compound	space group	method	square of the largest thickness-shear coupling factor k [%]	largest effective transverse piezoelectric coefficient of a clamped film [C/m²]	energy-harvesting figure of merit FOM_max [GPa]
BaGeO4Sr	P212121, #19	r2SCAN	0.1	0.15	0.15
γ-triphosphorus pentanitride	-	r2SCAN	5.3	0.54	4.1
α-germanium nitride	-	r2SCAN	0.1	0.10	0.1
SrPtIrO6	P312	r²SCAN and HSE06	0.9	0.34	0.91
dysprosium aluminum borate	R32, #155	r2SCAN	11.1	1.56	27.6
AlGaMgO4	P4122, #91	r2SCAN	0.0	0.01	0
HfO7Si2Sr	C2, #5	r2SCAN	5.0	1.07	9.2
As2InLaO8	I-4, #82	r2SCAN	23.7	1.85	20.2